Computed values

Within DFT (r2SCAN), V4W2Al3 (space group P-1) is found to have a cohesive energy of 5.21 eV/atom, a states at Fermi level of 0.54 per eV per atom, an unenhanced Sommerfeld coefficient of 11.43 mJ/(mol K²), a density of 8.32 g/cm³ and a formation energy with spin-orbit coupling of -0.159 eV/atom.